| Formula | Symmetry | Method | Result |
|---|---|---|---|
| Ba2Mg5Zn4 | C2/m | r²SCAN | field gradient Vzz (Ba) 4.84 ×10²¹ V/m²; field gradient's asymmetry (Ba) 0.33; quadrupole coupling size (Ba) 27.6 MHz; highest NQR line (Ba) 14.1 MHz |
| Y3MnRh8 | R3m | r²SCAN | field gradient Vzz (Mn) -0.81 ×10²¹ V/m²; field gradient's asymmetry (Mn) 0.26; quadrupole coupling size (Mn) 6.42 MHz; highest NQR line (Mn) 1.90 MHz |
| BaZnInBi2 | C2/m | r2SCAN+rVV10 | field gradient Vzz (Ba) 4.21 ×10²¹ V/m²; field gradient's asymmetry (Ba) 0.96; quadrupole coupling size (Ba) 24.0 MHz; highest NQR line (Ba) 13.7 MHz; field gradient Vzz (Zn) -2.34 ×10²¹ V/m²; field gradient's asymmetry (Zn) 0.66 |
| Sc4GaSnC2 | P-6m2 | r²SCAN | field gradient Vzz (Ga) -20.6 ×10²¹ V/m²; field gradient's asymmetry (Ga) 0.00; quadrupole coupling size (Ga) 85.0 MHz; highest NQR line (Ga) 42.5 MHz; field gradient Vzz (Sn) -38.8 ×10²¹ V/m²; field gradient's asymmetry (Sn) 0.00 |